Compound, Space group, Functional, Result
GeZr, "Cmcm, #63", DFT-PBEsol, cell volume (Z = 4) 146.3 Å³
Ga4InN4Sb, "Cm, #8", DFT-r2SCAN, cell volume 295.8 Å³; number of formula units Z 2
Ba4BiITe2, "I4/mmm, #139", DFT-PBEsol, cell volume 689.2 Å³; number of atoms in the cell 16
B2 HfRu, -, DFT-r2SCAN, cell volume (Z = 1) 33.74 Å³